Calculated properties

Q: What does r²SCAN+U give for SrMnSi2O6 [C2/c, No. 15] (at 300 K)?
A: The frequency below which heat is carried in 100 nm grains (50%) is 100 cm-1 and the frequency below which heat is carried in 100 nm grains (90%) is 454 cm-1.

Q: What does DFT (r2SCAN) give for K4Na2TeO6 [P21/c, No. 14]?
A: The bulk modulus is 55 GPa.

Q: What does hybrid DFT (HSE06) give for the cubic GaP(110)/tetragonal AlGaAs2(112) [zincblende (110)] interface, lattice match 2 (remark: not checked against measurements)?
A: The valence offset (film less substrate) is -0.33 eV and the conduction offset (film less substrate) is 0.12 eV.

Q: What does DFT (r2SCAN) give for Na4CeO4 [C2/m]?
A: The mean electron effective mass is 25.00 electron masses.

Q: What does DFT (r2SCAN) give for a Mn dopant on a Ni site (site 1 of 2) in HfMoNi6 [P-6m2, No. 187] (1 in 18)?
A: The substitution energy is 0.9 eV.

Task: estimate the DFT (r2SCAN) result for Y3Ir3Ga [Cmcm, No. 63].
Answer: unscreened plasma energy of free electrons 2.84 eV, least unscreened plasma energy over polarisations 1.93 eV, lowest plasmon 12.63 eV, plasmonic quality −ε1/ε2 at 633 nm 0.18, sunlight absorbed by an opaque piece 43 % and daylight through a 10 nm film 30 %

Q: What does DFT (r2SCAN) give for CaSnTeO6 [P312]?
A: The highest phonon frequency is 719 cm-1, the highest longitudinal phonon frequency at gamma is 719 cm-1, the mean phonon frequency is 386 cm-1, the Debye temperature of the mean phonon frequency is 740 K, the widest phonon gap is 70 cm-1 and the zero point energy is 71.8 meV/atom.

Q: What does r²SCAN+rVV10 give for GeSb2Se6 [C2/c, No. 15]?
A: The density is 4.96 g/cm³, the energy above competing phases is 16 meV/atom and the cohesive energy is 3.12 eV/atom.

Q: What does r²SCAN+U give for MgCrO3 [P-1, No. 2]?
A: The site moments (Cr) is 1.68 μB.

Task: estimate the r²SCAN+U result for vanadium(III) oxide [P1, No. 1].
Answer: energy above hull 60 meV/atom and density 4.80 g/cm³
In the lab, V2O3 (corundum, R-3c) shows a density of 4.87 g/cm³ (given as specific gravity).

Q: What does DFT (r2SCAN) give for La4MgRu2 [P1, No. 1]?
A: The electrons per atom (filled shells, La 5d) is 2.2, the band centre from the Fermi level (filled shells, La 5d) is -1.66 eV, the electrons per atom (filled shells, La 4f) is 0.2, the band centre from the Fermi level (filled shells, La 4f) is -1.64 eV, the electrons per atom (filled shells, Ru 4d) is 7.4 and the band centre from the Fermi level (filled shells, Ru 4d) is -2.09 eV.

Q: What does DFT (PBEsol) give for Mg2ScCrO6 [C2/m]?
A: The density of states within about 0.2 eV of the Fermi level is 0.297 states/eV per atom, the spin polarisation near the Fermi level is 100 % and the largest spin moment on one atom is 1.117 μB.